Calculated properties

We ran r2SCAN on AgPu(PO4)2 [P-1] and found that its separation of the two highest valence bands in the VBM spin channel is 0.10 eV.
We ran r2SCAN+U on ZnNiF4 [P-1] and found that its separation of the two highest valence bands in the VBM spin channel is 0.01 eV.
We ran r2SCAN+rVV10 on CsEuAsS3 [P21/c] and found that its separation of the two highest valence bands in the VBM spin channel is 0.00 eV and its splitting between the highest spin-up and highest spin-down valence states is 2.04 eV.
We ran r2SCAN+U on Rb2MoCl2F4 [C2/m] and found that its separation of the two highest valence bands in the VBM spin channel is 0.00 eV.
When Sr2MnMoO6 [I4/m] is calculated with r2SCAN+U, the separation of the two highest valence bands in the VBM spin channel is 0.44 eV.
We ran r2SCAN on CsAg2(SeO3)2 [P-1] and found that its separation of the two highest valence bands in the VBM spin channel is 0.21 eV.
When In2NbCl4F2 [C2/m] is calculated with r2SCAN+rVV10, the separation of the two highest valence bands in the VBM spin channel is 1.31 eV.
We ran r2SCAN+U on BaWF7 [P21/m] and found that its separation of the two highest valence bands in the VBM spin channel is 0.00 eV.
We ran r2SCAN+U on CoInGa2O6 [C2/c] and found that its separation of the two highest valence bands in the VBM spin channel is 0.01 eV.
When Tl2AgBrCl3 [Amm2] is calculated with r2SCAN+rVV10, the separation of the two highest valence bands in the VBM spin channel is 0.27 eV.
When LiCo(PO4)F [P-1] is calculated with r2SCAN+U, the separation of the two highest valence bands in the VBM spin channel is 0.02 eV.
When CaMg6MnO8 [P4/mmm] is calculated with r2SCAN+U, the separation of the two highest valence bands in the VBM spin channel is 0.41 eV.
When Li4FeGeO6 [C2] is calculated with r2SCAN+U, the separation of the two highest valence bands in the VBM spin channel is 0.95 eV.
We ran r2SCAN on Sr3VO6 [Cmc21] and found that its separation of the two highest valence bands in the VBM spin channel is 0.06 eV.
When Ag2As2O7 [C2/c] is calculated with r2SCAN, the separation of the two highest valence bands in the VBM spin channel is 0.00 eV.
When MnAl2TiO6 [R3] is calculated with r2SCAN+U, the separation of the two highest valence bands in the VBM spin channel is 0.00 eV.
We ran r2SCAN on RbFeNbSe3 [P21/m] and found that its separation of the two highest valence bands in the VBM spin channel is 0.23 eV.
When Ba2LaRuO6 [C2/m] is calculated with r2SCAN, the separation of the two highest valence bands in the VBM spin channel is 0.17 eV.
We ran r2SCAN+U on Ca2CoIrO6 [P-1] and found that its separation of the two highest valence bands in the VBM spin channel is 0.07 eV.
We ran r2SCAN+U on BaSr2CoO5 [I4/mcm] and found that its separation of the two highest valence bands in the VBM spin channel is 0.00 eV.
When CsNa2PuF6 [R3] is calculated with r2SCAN, the separation of the two highest valence bands in the VBM spin channel is 0.12 eV.
When Ca2CoWO6 [R3] is calculated with r2SCAN+U, the separation of the two highest valence bands in the VBM spin channel is 0.12 eV.
When Ba3AgSi2O8 [C2/m] is calculated with r2SCAN, the separation of the two highest valence bands in the VBM spin channel is 0.08 eV.
When NaLiPdF5 [C2/c] is calculated with r2SCAN, the separation of the two highest valence bands in the VBM spin channel is 0.00 eV.
We ran r2SCAN+U on Tl3Fe2PaO6 [P-3m1] and found that its separation of the two highest valence bands in the VBM spin channel is 0.00 eV.
We ran r2SCAN on TiNiIrGa [F-43m] and found that its separation of the two highest valence bands in the VBM spin channel is 0.00 eV.
When MgNpO4 [Cmmm] is calculated with r2SCAN, the separation of the two highest valence bands in the VBM spin channel is 0.52 eV.
When LiMnSnS4 [Imma] is calculated with r2SCAN, the separation of the two highest valence bands in the VBM spin channel is 0.75 eV.
We ran r2SCAN+rVV10 on Cs2Tl2IrO4 [C2/m] and found that its separation of the two highest valence bands in the VBM spin channel is 0.42 eV.
We ran r2SCAN+U on Sr6Co4O13 [C2/m] and found that its separation of the two highest valence bands in the VBM spin channel is 0.00 eV.
We ran r2SCAN on CaCuGe2O6 [C2/c] and found that its separation of the two highest valence bands in the VBM spin channel is 0.52 eV.
When Rb3Co(NO3)Cl4 [Pnma] is calculated with r2SCAN+U, the separation of the two highest valence bands in the VBM spin channel is 0.00 eV.